| formula | symmetry | functional | result |
|---|---|---|---|
| GaNH2 | P3m1, #156 | LDA | unit cell volume 39.95 Å³; number of formula units Z 1 |
| MgSn3O4 | Pmm2, #25 | rev-vdW-DF2 | unit cell volume 143.0 Å³; number of atoms in the cell 8 |
| RuB2 | Pmmn | MACE-MPA-0 (machine-learned potential) | unit cell volume 53.33 Å³; number of atoms in the cell 6 |
| Pt2Si3 | P63/mmc | PBE | unit cell volume 162.4 Å³; number of formula units Z 2 |
| Zr2SiGeO8 | I-4m2 | rVV10 | unit cell volume (24 atoms) 282.0 Å³ |
| ordered Ba0.5Sr0.5In2O4 | P-31m, #162 | r2SCAN+D3(BJ)-ATM | unit cell volume 244.3 Å³; number of atoms in the cell 14 |
| BaFe2P2 | I4/mmm | PBEsol | unit cell volume (10 atoms) 171.9 Å³; volume per atom 17.19 Å³ |
| K2Mg3F8 | C2/m, #12 | r2SCAN | unit cell volume 380.9 Å³; number of atoms in the cell 26 |